Calculated properties

- Zn3Zr (P63/mmc): r2SCAN meta-GGA Zn NQCC (absolute value) 13.2 MHz, highest-frequency Zn NQR line 3.67 MHz
- Au4AgMg2Ca (R-3m): r2SCAN meta-GGA Mg NQCC (absolute value) 7.56 MHz, highest-frequency Mg NQR line 2.27 MHz, Ag-site Vzz -1.28 ×10²¹ V/m², Ag-site field-gradient asymmetry parameter 0.00
- T2-Al2MgC2: r2SCAN meta-GGA Al NQCC (absolute value) 8.89 MHz, highest-frequency Al NQR line 2.67 MHz, C-site Vzz 0.87 ×10²¹ V/m², C-site field-gradient asymmetry parameter 0.00
- HfU2K2Se6 (C2/m): r2SCAN+rVV10 Hf NQCC (absolute value) 273 MHz, highest-frequency Hf NQR line 55.2 MHz
- BaCsSb (P63/mmc): r2SCAN+rVV10 Ba NQCC (absolute value) 28.6 MHz, highest-frequency Ba NQR line 14.3 MHz, Sb-site Vzz 1.18 ×10²¹ V/m², Sb-site field-gradient asymmetry parameter 0.00, Sb NQCC (absolute value) 15.4 MHz, highest-frequency Sb NQR line 4.63 MHz
- Hf4MnNiP2 (Pm): r2SCAN meta-GGA Ni NQCC (absolute value) 11.5 MHz, highest-frequency Ni NQR line 6.38 MHz
- MnEuCsO3 (Cmcm): r2SCAN+U Mn NQCC (absolute value) 70.3 MHz, highest-frequency Mn NQR line 19.6 MHz
- CuBaP (P-6m2): r2SCAN meta-GGA Cu NQCC (absolute value) 71.4 MHz, highest-frequency Cu NQR line 35.7 MHz, P-site Vzz -2.31 ×10²¹ V/m², P-site field-gradient asymmetry parameter 0.00
- Nb2ZrGe (Cmcm): r2SCAN meta-GGA Ge NQCC (absolute value) 11.6 MHz, highest-frequency Ge NQR line 1.81 MHz
- InCu4Ti (F-43m): r2SCAN meta-GGA Cu NQCC (absolute value) 29.7 MHz, highest-frequency Cu NQR line 14.8 MHz, In-site Vzz -0.45 ×10²¹ V/m², In-site field-gradient asymmetry parameter 0.27, In NQCC (absolute value) 8.32 MHz, highest-frequency In NQR line 1.38 MHz
- Ni6Ge2As (P-62m): r2SCAN meta-GGA As NQCC (absolute value) 23.2 MHz, highest-frequency As NQR line 11.6 MHz
- Fe4TiZr (P-3m1): r2SCAN meta-GGA Ti NQCC (absolute value) 3.42 MHz, highest-frequency Ti NQR line 0.733 MHz